{"compound": "SrAgScSe₃", "space_group": "C2/m, #12", "method": "r2SCAN", "unit cell volume [Å³]": 591.1, "number of formula units Z": 4, "volume per atom [Å³]": 24.63}
{"compound": "Sr₄IrAu", "space_group": "P4/mmm, #123", "method": "PBEsol", "unit cell volume [Å³]": 195.9, "number of formula units Z": 1}
{"compound": "wurtzite CdSe", "space_group": "P6₃mc, #186", "method": "PBEsol", "unit cell volume (Z = 2) [Å³]": 113.0}
{"compound": "ZrGe", "space_group": "P2₁/m, #11", "method": "PBEsol", "unit cell volume (Z = 2) [Å³]": 73.16}
{"compound": "Y₄PSb₃", "space_group": "Cmmm, #65", "method": "r2SCAN", "unit cell volume (16 atoms) [Å³]": 449.5}
{"compound": "MnP-type PtGe", "space_group": "Pnma, #62", "method": "SevenNet-l3i5 (machine-learned potential)", "unit cell volume (8 atoms) [Å³]": 135.5}
{"compound": "Ag₃TeS", "space_group": "P3̄, #147", "method": "r2SCAN+rVV10", "unit cell volume (Z = 2) [Å³]": 208.3}
{"compound": "Mg₆NiCu", "space_group": "Amm2, #38", "method": "r2SCAN", "unit cell volume [Å³]": 289.1, "number of formula units Z": 2}
{"compound": "BaSrPdO4", "space_group": "I4mm", "method": "r2SCAN", "unit cell volume [Å³]": 205.4, "number of atoms in the cell": 14, "volume per atom [Å³]": 14.67}
{"compound": "W₂Ta₂Si₇Ge", "space_group": "I4mm, #107", "method": "optB88-vdW", "unit cell volume (24 atoms) [Å³]": 349.8}
{"compound": "SrCa₃P₂", "space_group": "R3̄m, #166", "method": "rVV10", "unit cell volume (hexagonal axes, 36 atoms) [Å³]": 1297, "volume per atom [Å³]": 36.02}
{"compound": "ErNiGe₃", "space_group": "Cmmm, #65", "method": "PBE", "unit cell volume [Å³]": 360.2, "number of formula units Z": 4}
{"compound": "AlB₂", "space_group": "P6/mmm, #191", "method": "SevenNet-0 (machine-learned potential)", "unit cell volume [Å³]": 25.66, "number of formula units Z": 1}
{"compound": "HgAs₂O₆", "space_group": "P3̄1m, #162", "method": "r2SCAN+D4", "unit cell volume [Å³]": 102.5, "number of formula units Z": 1, "volume per atom [Å³]": 11.39}
{"compound": "TaPt₂Cu", "space_group": "Pmmm, #47", "method": "HSE06", "unit cell volume [Å³]": 59.43, "number of formula units Z": 1}
{"compound": "CaCdSe₂", "space_group": "Pmn2₁, #31", "method": "r2SCAN", "unit cell volume [Å³]": 1105, "number of formula units Z": 10, "volume per atom [Å³]": 27.63}
{"compound": "Zr₂AlSiGe", "space_group": "Imm2, #44", "method": "optPBE-vdW", "unit cell volume [Å³]": 180.5, "number of atoms in the cell": 10}
{"compound": "Ga₂MnSi", "space_group": "Fm3̄m, #225", "method": "PBEsol", "remark": "not the ground state", "unit cell volume (16 atoms) [Å³]": 243.7, "volume per atom [Å³]": 15.23}
{"compound": "CrAu₄Mg₃", "space_group": "I4/mmm, #139", "method": "PBEsol", "remark": "not the ground state", "unit cell volume [Å³]": 269.9, "number of formula units Z": 2}
{"compound": "güggenite (MgCu₂O₃)", "method": "PET-MAD-S 1.6 (machine-learned potential)", "unit cell volume [Å³]": 119.0, "number of formula units Z": 2}
{"compound": "BiBr₃", "space_group": "P6₃/mmc, #194", "method": "r2SCAN+D4", "unit cell volume [Å³]": 593.7, "number of atoms in the cell": 8, "volume per atom [Å³]": 74.21}
{"compound": "In₅P₄As", "space_group": "Imm2, #44", "method": "MACE-MPA-0+D3(BJ) (machine-learned potential)", "unit cell volume [Å³]": 528.7, "number of formula units Z": 2}
{"compound": "Mg₂LiAg", "space_group": "Fm3̄m, #225", "method": "PBEsol", "unit cell volume (16 atoms) [Å³]": 288.2, "volume per atom [Å³]": 18.01}
{"compound": "Pt₃S₄O₂", "space_group": "R3, #146", "method": "rVV10", "unit cell volume (hexagonal axes, Z = 3) [Å³]": 448.5, "volume per atom [Å³]": 16.61}